Si4 Ti3 W3 (Amm2)
functional: DFT (r2SCAN)
volume of the unit cell: 290.6 Å³
number of formula units Z: 2
volume per atom: 14.53 Å³

Ti2Nb3Cu5 (P4/mmm)
functional: PET-OMat-S (machine-learned potential)
unit-cell volume (10 atoms): 148.2 Å³
volume per atom: 14.82 Å³

Cu1 Rb2 S4 V1 (Fddd)
functional: DFT-LDA
unit cell volume: 1539 Å³
number of atoms in the cell: 64

Cu3 Ni1 Ti12 (I4/mmm)
functional: r2SCAN+rVV10
unit cell volume (Z = 2): 493.4 Å³

Cs2HfZrBr6 (P-3m1)
functional: PET-OMat-S (machine-learned potential)
volume of the unit cell: 349.8 Å³
number of formula units Z: 1

Ag1 Ca2 Cu1 S4 (C2/m)
functional: hybrid DFT (HSE06)
cell volume V: 339.4 Å³
number of atoms in the cell: 16

Ga3 Mn1 Sc3 (C2/m)
functional: DFT (r2SCAN)
cell volume V: 535.1 Å³
number of formula units Z: 4

Si4 Ti1 Zr1 (Pm)
functional: DFT (PBEsol)
unit cell volume (6 atoms): 90.77 Å³
volume per atom: 15.13 Å³

Au2 La2 Sr1 (P4/mbm)
functional: DFT (r2SCAN)
cell volume (10 atoms): 301.5 Å³

Li2V(PO4)F2 (C2)
functional: DFT (r2SCAN)
cell volume: 392.4 Å³
number of formula units Z: 4

In1 La5 Se8 (I-4)
functional: r2SCAN+rVV10
conventional cell volume (Z = 2): 755.7 Å³

Cd1 Mg4 O6 Zn1 (C2)
functional: DFT (r2SCAN)
cell volume V: 241.5 Å³
number of atoms in the cell: 24
volume per atom: 10.06 Å³

K4Tb3ErS8 (R-3m)
functional: r2SCAN+rVV10
volume of the conventional unit cell (hexagonal axes, 48 atoms): 1222 Å³

Al2 Ni1 Rh1 (I-4m2)
functional: HSEsol
unit cell volume (8 atoms): 100.1 Å³

C1 V4 (Pm-3m)
functional: MACE-MPA-0 (machine-learned potential)
unit-cell volume (Z = 1): 62.80 Å³

Cu3 Y1 Zn2 (Cmmm)
functional: DFT (PBEsol)
conventional cell volume: 179.8 Å³
number of atoms in the cell: 12

antiperovskite Ce3InN
functional: DFT (r2SCAN)
remark: doubtful
unit cell volume (Z = 1): 124.2 Å³
volume per atom: 24.83 Å³

Co2 Fe1 Ge1 (P4/mmm)
functional: DFT (r2SCAN)
volume of the unit cell (Z = 1): 47.16 Å³

BaZnGa2Ge (I-4m2)
functional: DFT (r2SCAN)
volume of the unit cell: 221.8 Å³
number of atoms in the cell: 10

Ir2 Pt1 (P-3m1)
functional: OFR2
volume of the unit cell: 43.41 Å³
number of formula units Z: 1
volume per atom: 14.47 Å³

In2 S1 Se1 (P-3m1)
functional: MACE-MPA-0+D3(BJ) (machine-learned potential)
unit-cell volume (8 atoms): 230.4 Å³
volume per atom: 28.80 Å³

Ga2 Zr1 (P6/mmm)
functional: DFT (PBEsol)
volume of the unit cell: 51.87 Å³
number of formula units Z: 1

NbN (Fm-3m)
functional: SCAN
unit cell volume: 85.10 Å³
number of atoms in the cell: 8

Cl13 Fe3 Rb3 (P2)
functional: r2SCAN+rVV10
volume of the unit cell (Z = 1): 560.7 Å³